At the PBEsol on HSE06 bands + SOC level, B3NP2 in Imm2 shows a directionally averaged electron mobility at 300 K of 502.8 cm²/Vs, a longitudinal electron mobility (parallel to stress, 300 K) of 831.5 cm²/Vs, a mean electron mobility transverse to the applied stress at 300 K of 338.5 cm²/Vs and a hole mobility along the stress direction at 300 K of 200.9 cm²/Vs.
At the PBEsol on HSE06 bands + SOC level, ZnSiN2 in R-3m (+0.5% uniaxial strain along [11-20]) shows a directionally averaged electron mobility at 300 K of 137.5 cm²/Vs, a longitudinal electron mobility (parallel to stress, 300 K) of 142.1 cm²/Vs and a mean electron mobility transverse to the applied stress at 300 K of 135.2 cm²/Vs.
At the PBEsol on HSE06 bands + SOC level, NaGaAsH in P3m1 shows a directionally averaged electron mobility at 300 K of 164.7 cm²/Vs, a μn (⊥ c, T = 300 K) of 198.1 cm²/Vs, an electron mobility parallel to c at 300 K of 97.73 cm²/Vs, an orientation-averaged mobility of holes at 300 K of 94.01 cm²/Vs, a basal-plane hole mobility at 300 K of 139.6 cm²/Vs and an out-of-plane (c-axis) hole mobility at 300 K of 2.763 cm²/Vs.